Calculated properties

| crystal | symmetry | theory | remark | result |
|---|---|---|---|---|
| L10 TiRh | - | r2SCAN+rVV10 | - | conventional cell volume (Z = 1) 29.33 Å³ |
| Sn | P6/mmm | GGA-PBEsol | - | volume of the unit cell (1 atom) 26.64 Å³ |
| KMgAlH6 | P312 | HSE | - | cell volume V (9 atoms) 118.5 Å³; volume per atom 13.17 Å³ |
| HfMoGe<sub>4</sub> | C2/m | LDA | - | volume of the conventional unit cell (12 atoms) 189.0 Å³ |
| Ta2HfVC3 | Cm | PET-OMat-S (machine-learned potential) | - | unit-cell volume 174.0 Å³; number of formula units Z 2; volume per atom 12.43 Å³ |
| HfZrS4 | P-4m2 | GGA-PBE | - | unit cell volume 124.1 Å³; number of formula units Z 1; volume per atom 20.69 Å³ |
| Ra6Sr7H26 | C2/m | r²SCAN | - | volume of the unit cell 1470 Å³; number of formula units Z 2 |
| K<sub>8</sub>Cr<sub>4</sub>UO<sub>18</sub>(NO<sub>3</sub>)<sub>2</sub> | P-1 | r²SCAN | - | volume of the unit cell (39 atoms) 623.2 Å³; volume per atom 15.98 Å³ |
| ScAlN<sub>2</sub> | C2/m | SevenNet-l3i5 (machine-learned potential) | - | cell volume V 240.6 Å³; number of formula units Z 6; volume per atom 10.03 Å³ |
| bronze-phase titanium dioxide | - | r2SCANh | - | unit-cell volume (24 atoms) 283.0 Å³ |
| Mg<sub>2</sub>Au<sub>2</sub>Ga | Fdd2 | BEEF-vdW | - | cell volume V (Z = 8) 775.7 Å³ |
| TiNiAl<sub>5</sub> | Cm | r²SCAN | - | cell volume V 211.7 Å³; number of formula units Z 2; volume per atom 15.12 Å³ |
| HoCu4Al8 | I4/mmm | r²SCAN | - | unit cell volume 387.4 Å³; number of formula units Z 2 |
| MgBe<sub>2</sub>Cl<sub>6</sub> | C2/c | r²SCAN | - | volume of the conventional unit cell 748.4 Å³; number of atoms in the cell 36 |
| L12 Mg3In | Pm-3m | r²SCAN | - | unit-cell volume (4 atoms) 88.92 Å³; volume per atom 22.23 Å³ |
| CuAl2O4 | I41/amd | r²SCAN | - | unit cell volume 261.2 Å³; number of formula units Z 4; volume per atom 9.330 Å³ |
| Hg<sub>2</sub>MgZn<sub>3</sub>S<sub>6</sub> | Cm | r²SCAN | - | cell volume V (Z = 2) 530.7 Å³ |
| RhPt<sub>6</sub>Ag<sub>3</sub> | P3m1 | HSE | doubtful | conventional cell volume (10 atoms) 156.6 Å³ |
| monoclinic tungsten dioxide | - | PBE+D3 | - | conventional cell volume 134.3 Å³; number of atoms in the cell 12 |
| K₂Li₂USe₄ | No. 12 | r2SCAN+rVV10 | - | unit cell volume (Z = 2) 465.8 Å³ |
| Y<sub>2</sub>BiO<sub>2</sub> | I4/mmm | GGA-PBEsol | - | conventional cell volume 196.5 Å³; number of atoms in the cell 10; volume per atom 19.65 Å³ |
| Zr<sub>3</sub>SnSi | Cmmm | r²SCAN | - | volume of the unit cell 415.3 Å³; number of formula units Z 4 |
| Mg<sub>4</sub>SSe<sub>3</sub> | Cm | LDA | - | unit cell volume (16 atoms) 400.1 Å³ |
| Zn7TiTa8O28 | P1 | r²SCAN | - | unit cell volume 552.6 Å³; number of formula units Z 1; volume per atom 12.56 Å³ |